{"formula": "15R-carborundum", "case": "at 600 K", "xc": "r2SCAN meta-GGA", "frequency below which phonons contribute 50% of κ_L [cm⁻¹]": 199, "frequency below which phonons contribute 90% of κ_L [cm⁻¹]": 400}
{"formula": "EuIr2P2", "sg": "P3221", "case": "at 600 K", "xc": "r2SCAN meta-GGA", "frequency below which phonons contribute 50% of κ_L [cm⁻¹]": 46, "frequency below which phonons contribute 90% of κ_L [cm⁻¹]": 99}